crystal  symmetry  method  remark  bulk over shear modulus  longitudinal sound speed [km/s]  transverse sound speed [km/s]  mean sound speed [km/s]  Debye temperature [K]  minimum lattice thermal conductivity [W/(m K)]
rock salt americium antimonide  -  r2SCAN+rVV10  metallic, and in good metals electrons carry most of the heat  2.06  2.93  1.59  1.78  167  0.34
cascandite (CaHO9ScSi3)  -  r²SCAN  -  1.65  7.24  4.19  4.65  613  1.7
La-Cu-Al compound La3Cu2Al7  R-3m, no. 166  r²SCAN  metallic, and in good metals electrons carry most of the heat  1.48  5.52  3.29  3.65  400  0.91
Sr9In3N2  P-3m1  r²SCAN  metallic, and in good metals electrons carry most of the heat  1.28  3.78  2.34  2.58  240  0.46